At the r2SCAN level, Al₈Ba₃Ca (R3m, rhombohedral) shows a calculated band gap of 0.00 eV.
According to r2SCAN with HSE06 band edges, N on S's site in CuGeAsS (R3m) (in the growth that favours it most) has a formation energy with Fermi level in mid gap of 2.41 eV.